DFT results

| crystal | symmetry | method | result | experiment |
|---|---|---|---|---|
| La5RuIr2 | Cm | DFT (r2SCAN) | energy above the convex hull 33 meV per atom; energy of cohesion 5.58 eV per atom; Fermi-level density of states 0.50 per eV per atom; band-structure Sommerfeld coefficient γ_band 9.44 mJ/(mol K²); crystal density 7.77 g/cm³; ΔHf (incl. SOC) -0.524 eV per atom | - |
| hexagonal intermetallic Hf6ZnBi2 | P-62m, No. 189 | DFT (r2SCAN) | energy above the convex hull 0.0 meV per atom; energy of cohesion 5.15 eV per atom; Fermi-level density of states 0.40 per eV per atom; band-structure Sommerfeld coefficient γ_band 8.55 mJ/(mol K²); crystal density 13.13 g/cm³; ΔHf (incl. SOC) -0.222 eV per atom | - |
| monoclinic rubidium lanthanum chloride (RbLa2Cl6) | C2/c, No. 15 | r2SCAN+rVV10 | energy above the convex hull 56 meV per atom; energy of cohesion 4.51 eV per atom; Fermi-level density of states 0.11 per eV per atom; band-structure Sommerfeld coefficient γ_band 2.43 mJ/(mol K²); crystal density 3.39 g/cm³ | - |
| tetragonal ErSi2 (erbium disilicide) | I41/amd, No. 141 | DFT (r2SCAN) | energy above the convex hull 96 meV per atom; Fermi-level density of states 0.37 per eV per atom; band-structure Sommerfeld coefficient γ_band 2.61 mJ/(mol K²); crystal density 6.62 g/cm³ | ErSi2 (P6/mmm): density 7.31 g/cm³ (X-ray density) |
| Y3RhPd2In2Sn | Amm2 | DFT (r2SCAN) | energy above the convex hull 6 meV per atom; energy of cohesion 4.70 eV per atom; Fermi-level density of states 0.71 per eV per atom; band-structure Sommerfeld coefficient γ_band 15.12 mJ/(mol K²); crystal density 7.98 g/cm³; ΔHf (incl. SOC) -0.913 eV per atom | - |
| orthorhombic intermetallic Y11Ag4In9 | Cmmm, No. 65 | DFT (r2SCAN) | energy above the convex hull 7 meV per atom; energy of cohesion 3.81 eV per atom; Fermi-level density of states 0.59 per eV per atom; band-structure Sommerfeld coefficient γ_band 33.4 mJ/(mol K²); crystal density 6.68 g/cm³ | - |
| trigonal rubidium sodium nickel chloride (Rb2NaNiCl6) | P-3m1, No. 164 | r2SCAN+U+rVV10 | energy above the convex hull 72 meV per atom; Fermi-level density of states 0.22 per eV per atom; band-structure Sommerfeld coefficient γ_band 5.3 mJ/(mol K²); crystal density 2.98 g/cm³ | - |
| hexagonal cesium scandium chloride (CsScCl3) | P63/mmc, No. 194 | r2SCAN+rVV10 | energy above the convex hull 4 meV per atom; energy of cohesion 4.16 eV per atom; Fermi-level density of states 0.34 per eV per atom; band-structure Sommerfeld coefficient γ_band 4.00 mJ/(mol K²); crystal density 3.40 g/cm³ | - |
| hexagonal Ta2Te3Se | P-6m2, No. 187 | r2SCAN+rVV10 | energy above the convex hull 38 meV per atom; energy of cohesion 5.00 eV per atom; Fermi-level density of states 0.43 per eV per atom; band-structure Sommerfeld coefficient γ_band 6.12 mJ/(mol K²); crystal density 8.69 g/cm³; ΔHf (incl. SOC) -0.516 eV per atom | - |
| tetragonal intermetallic Sr2Zn4In3Sn | P-4m2, No. 115 | DFT (r2SCAN) | energy above the convex hull 56 meV per atom; energy of cohesion 2.36 eV per atom; Fermi-level density of states 0.34 per eV per atom; band-structure Sommerfeld coefficient γ_band 8.1 mJ/(mol K²); crystal density 6.22 g/cm³; ΔHf (incl. SOC) -0.367 eV per atom | - |
| orthorhombic intermetallic V6Rh5Pt | Immm, No. 71 | DFT (r2SCAN) | energy above the convex hull 25 meV per atom; energy of cohesion 5.53 eV per atom; Fermi-level density of states 0.77 per eV per atom; band-structure Sommerfeld coefficient γ_band 21.8 mJ/(mol K²); crystal density 10.29 g/cm³; ΔHf (incl. SOC) -0.456 eV per atom | - |
| rhombohedral intermetallic La2Rh3Zn | R-3m, No. 166 | DFT (r2SCAN) | energy above the convex hull 0.0 meV per atom; energy of cohesion 5.02 eV per atom; Fermi-level density of states 0.49 per eV per atom; band-structure Sommerfeld coefficient γ_band 6.90 mJ/(mol K²); crystal density 9.54 g/cm³ | - |
| tetragonal intermetallic Ca2Pd3GaAl4 | P-4m2, No. 115 | DFT (r2SCAN) | energy above the convex hull 88 meV per atom; energy of cohesion 4.06 eV per atom; Fermi-level density of states 0.47 per eV per atom; band-structure Sommerfeld coefficient γ_band 11.0 mJ/(mol K²); crystal density 5.03 g/cm³ | - |
| tetragonal barium copper tin germanide (BaCu2SnGe) | P4/nmm, No. 129 | DFT (r2SCAN) | energy above the convex hull 71 meV per atom; energy of cohesion 3.72 eV per atom; Fermi-level density of states 0.48 per eV per atom; band-structure Sommerfeld coefficient γ_band 5.70 mJ/(mol K²); crystal density 7.02 g/cm³; ΔHf (incl. SOC) -0.327 eV per atom | - |
| monoclinic Ag7S2F2 | C2/m, No. 12 | DFT (r2SCAN) | energy above the convex hull 79 meV per atom; energy of cohesion 2.96 eV per atom; Fermi-level density of states 0.09 per eV per atom; band-structure Sommerfeld coefficient γ_band 2.3 mJ/(mol K²); crystal density 7.42 g/cm³ | - |
| Mg2ZrPt3 | P4/mmm | DFT (r2SCAN) | energy above the convex hull 57 meV per atom; energy of cohesion 5.31 eV per atom; Fermi-level density of states 0.35 per eV per atom; band-structure Sommerfeld coefficient γ_band 4.92 mJ/(mol K²); crystal density 12.25 g/cm³; ΔHf (incl. SOC) -0.922 eV per atom | - |
| U2N3 | P-3m1 | DFT (r2SCAN) | energy above the convex hull 27 meV per atom; energy of cohesion 6.70 eV per atom; Fermi-level density of states 0.35 per eV per atom; band-structure Sommerfeld coefficient γ_band 4.15 mJ/(mol K²); crystal density 12.54 g/cm³; ΔHf (incl. SOC) -1.696 eV per atom | density 12.46 g/cm³ (β, La2O3 type, X-ray density); U2N3 (Ia-3): formation enthalpy -169 kcal/mol, or -1.47 eV/atom (298 K) |
| monoclinic yttrium copper silicide (YCuSi2) | P21/m, No. 11 | DFT (r2SCAN) | energy above the convex hull 50 meV per atom; energy of cohesion 4.95 eV per atom; Fermi-level density of states 0.16 per eV per atom; band-structure Sommerfeld coefficient γ_band 1.52 mJ/(mol K²); crystal density 5.14 g/cm³ | - |
| monoclinic SnSbSe3 | P21/m, No. 11 | r2SCAN+rVV10 | energy above the convex hull 45 meV per atom; energy of cohesion 3.20 eV per atom; Fermi-level density of states 0.47 per eV per atom; band-structure Sommerfeld coefficient γ_band 5.55 mJ/(mol K²); crystal density 5.93 g/cm³; ΔHf (incl. SOC) -0.320 eV per atom | - |
| orthorhombic intermetallic ScMg5Pt6 | Cmmm, No. 65 | DFT (r2SCAN) | energy above the convex hull 0.0 meV per atom; energy of cohesion 4.88 eV per atom; Fermi-level density of states 0.23 per eV per atom; band-structure Sommerfeld coefficient γ_band 6.5 mJ/(mol K²); crystal density 11.7 g/cm³; ΔHf (incl. SOC) -0.953 eV per atom | - |
| CaLa4Y | P4/mmm | DFT (r2SCAN) | energy above the convex hull 25 meV per atom; energy of cohesion 3.63 eV per atom; Fermi-level density of states 1.08 per eV per atom; band-structure Sommerfeld coefficient γ_band 15.36 mJ/(mol K²); crystal density 4.96 g/cm³ | - |
| VGaAl2 | I-4m2 | DFT (r2SCAN) | energy above the convex hull 10 meV per atom; energy of cohesion 3.98 eV per atom; Fermi-level density of states 0.17 per eV per atom; band-structure Sommerfeld coefficient γ_band 1.56 mJ/(mol K²); crystal density 5.08 g/cm³ | - |
| tetragonal samarium iron silicide (Sm2Fe3Si5) | P4/mnc, No. 128 | DFT (r2SCAN) | energy above the convex hull 22 meV per atom; Fermi-level density of states 0.22 per eV per atom; band-structure Sommerfeld coefficient γ_band 5.2 mJ/(mol K²); crystal density 6.65 g/cm³; total mag. moment w/o 4f contribution 0.00 μB per formula unit | - |
| AgRe2O2F6 | C2/m | DFT (r2SCAN) | energy above the convex hull 23 meV per atom; energy of cohesion 4.59 eV per atom; Fermi-level density of states 0.23 per eV per atom; band-structure Sommerfeld coefficient γ_band 5.8 mJ/(mol K²); crystal density 6.61 g/cm³; ΔHf (incl. SOC) -1.948 eV per atom | - |
| V3Pd7 | C2/m | DFT (r2SCAN) | energy above the convex hull 23 meV per atom; energy of cohesion 4.55 eV per atom; Fermi-level density of states 0.78 per eV per atom; band-structure Sommerfeld coefficient γ_band 18.5 mJ/(mol K²); crystal density 10.2 g/cm³ | - |
| cubic magnesium nickel rhodium germanide (MgNiRhGe) | F-43m, No. 216 | DFT (r2SCAN) | energy above the convex hull 127 meV per atom; energy of cohesion 4.30 eV per atom; Fermi-level density of states 0.74 per eV per atom; band-structure Sommerfeld coefficient γ_band 7.00 mJ/(mol K²); crystal density 8.06 g/cm³ | - |
| hexagonal intermetallic SrCu2 | P6/mmm, No. 191 | DFT (r2SCAN) | energy above the convex hull 35 meV per atom; energy of cohesion 3.23 eV per atom; Fermi-level density of states 0.37 per eV per atom; band-structure Sommerfeld coefficient γ_band 2.64 mJ/(mol K²); crystal density 5.40 g/cm³ | - |
| orthorhombic intermetallic Ta14NbIr | Cmmm, No. 65 | DFT (r2SCAN) | energy above the convex hull 16 meV per atom; energy of cohesion 7.94 eV per atom; Fermi-level density of states 0.98 per eV per atom; band-structure Sommerfeld coefficient γ_band 37.0 mJ/(mol K²); crystal density 16.54 g/cm³; ΔHf (incl. SOC) -0.132 eV per atom | - |
| tetragonal Sr2Ir4Ge3As | P-4m2, No. 115 | DFT (r2SCAN) | energy above the convex hull 57 meV per atom; energy of cohesion 5.32 eV per atom; Fermi-level density of states 0.43 per eV per atom; band-structure Sommerfeld coefficient γ_band 10.2 mJ/(mol K²); crystal density 10.92 g/cm³; ΔHf (incl. SOC) -0.650 eV per atom | - |
| anti-Th3P4-type Pr4Bi3 | - | r2SCAN+rVV10 | energy above the convex hull 23 meV per atom; Fermi-level density of states 0.84 per eV per atom; band-structure Sommerfeld coefficient γ_band 13.86 mJ/(mol K²); crystal density 8.61 g/cm³; total mag. moment w/o 4f contribution 2.37 μB per formula unit; ΔHf (incl. SOC) -1.032 eV per atom | - |
| cubic intermetallic MgPtBi | F-43m, No. 216 | DFT (r2SCAN) | energy above the convex hull 7 meV per atom; energy of cohesion 3.83 eV per atom; Fermi-level density of states 0.37 per eV per atom; band-structure Sommerfeld coefficient γ_band 2.61 mJ/(mol K²); crystal density 10.53 g/cm³; ΔHf (incl. SOC) -0.529 eV per atom | - |
| monoclinic intermetallic BaSr3Mg | C2/m, No. 12 | DFT (r2SCAN) | energy above the convex hull 40 meV per atom; energy of cohesion 1.83 eV per atom; Fermi-level density of states 0.95 per eV per atom; band-structure Sommerfeld coefficient γ_band 11.15 mJ/(mol K²); crystal density 2.78 g/cm³ | - |